First-principles data

* NiAs-type VTe [P63/mmc], transition: Néel: HSE06 fit to orders molecular-field Néel point (HSE06 fit to ordered spin states) 995 K, θCW (HSE06, fit to magnetic configurations) -814 K, magnon bandwidth from HSE06 energy mapping 177 meV, magnon velocity from HSE06 energy mapping 65.1 km/s [expt.: VTe (phase not stated): Curie-Weiss temperature 0 K]